When Cl on O's site in monazite-type BiPO4 (space group P21/c) (site 4e at 0.18 0.51 0.24, in the growth that favours it most) is calculated with r2SCAN with HSE06 band edges (remark: further charges may be stable), the defect formation energy E^f for a mid-gap Fermi level is 1.28 eV.
We ran r2SCAN+rVV10 with HSE06 band edges on Li on the Sr site in orthorhombic SrIn2S4 (space group Fddd) (8b position, fractional coordinates 0.12, 0.12, 0.62, optimal growth conditions for forming the defect) (remark: further charges may be stable) and found that its defect formation energy E^f for a mid-gap Fermi level is 1.05 eV.
We ran r2SCAN+rVV10 with HSE06 band edges on a vacancy on the Hg sublattice in orthorhombic HgCd2Te3 (space group Cmc21) (defect formation energy minimized over growth conditions) and found that its defect formation energy E^f for a mid-gap Fermi level is 1.09 eV.
We ran r2SCAN+rVV10 with HSE06 band edges on N on the Te site in cubic CdZn3Te4 (space group P-43m) (defect formation energy minimized over growth conditions) and found that its defect formation energy E^f for a mid-gap Fermi level is 1.91 eV.